Crystal  Symmetry  Case  Functional  Remark  Result
Sr₂ZrNbO₆  Pm, No. 6  using the Sr₂ZrTiO₆ cell parameters  PBEsol+DMFT  -  largest screened d-shell local moment in the paramagnetic phase 0.852 μ_B; largest instantaneous d-electron local moment 1.522 μ_B
Fe₂Co₂Al₃Si  P4/mmm, No. 123  P4/mmm atomic arrangement with 25% mixed pairs  PBEsol+DMFT  -  largest screened d-shell local moment in the paramagnetic phase 0.446 μ_B; largest instantaneous d-electron local moment 1.664 μ_B; quasiparticle mass enhancement 1/Z 1.508
FeMgIn₃  Pm-3m, No. 221  -  PBEsol+DMFT  not the ground state  largest screened d-shell local moment in the paramagnetic phase 0.834 μ_B; largest instantaneous d-electron local moment 1.883 μ_B; quasiparticle mass enhancement 1/Z 1.597
AuNiO₂  C2/c, No. 15  using the AgNiO₂ cell parameters  PBEsol+DMFT  -  largest screened d-shell local moment in the paramagnetic phase 1.581 μ_B; largest instantaneous d-electron local moment 1.737 μ_B
perovskite SrFeO₃  -  zirconium-for-strontium substitution (Zr_Sr), with 12.5% zirconium  PBEsol+DMFT  -  largest screened d-shell local moment in the paramagnetic phase 3.981 μ_B; largest instantaneous d-electron local moment 4.111 μ_B
beta-MoGe₂  -  -  PBEsol+DMFT  -  largest screened d-shell local moment in the paramagnetic phase 0.000 μ_B; largest instantaneous d-electron local moment 1.712 μ_B; quasiparticle mass enhancement 1/Z 1.072
Ti₃VC₂P₂  P-3m1, No. 164  [0001] axis strained uniaxially by +1.2%  PBEsol+DMFT  -  largest screened d-shell local moment in the paramagnetic phase 0.155 μ_B; largest instantaneous d-electron local moment 1.786 μ_B; quasiparticle mass enhancement 1/Z 1.128
MnFeInGa  Pmmm, No. 47  biaxial ε_∥ = -2%, (010) plane  PBEsol+DMFT  -  largest screened d-shell local moment in the paramagnetic phase 3.200 μ_B; largest instantaneous d-electron local moment 3.422 μ_B
MgCuO₂  Cmme, No. 67  uniaxial ε_[010] = +3%, ε_⊥ = 0  PBEsol+DMFT  -  largest screened d-shell local moment in the paramagnetic phase 0.879 μ_B; largest instantaneous d-electron local moment 0.944 μ_B
VNbC2  R-3m  -  PBEsol+DMFT  -  largest screened d-shell local moment in the paramagnetic phase 0.162 μ_B; largest instantaneous d-electron local moment 1.752 μ_B; quasiparticle mass enhancement 1/Z 1.169
Cs₂MoOBr₅  I4mm, No. 107  -  PBEsol+DMFT  -  largest screened d-shell local moment in the paramagnetic phase 0.942 μ_B; largest instantaneous d-electron local moment 1.766 μ_B
Ti2IrSi2  Immm  -  PBEsol+DMFT  -  largest screened d-shell local moment in the paramagnetic phase 0.155 μ_B; largest instantaneous d-electron local moment 1.637 μ_B; quasiparticle mass enhancement 1/Z 1.139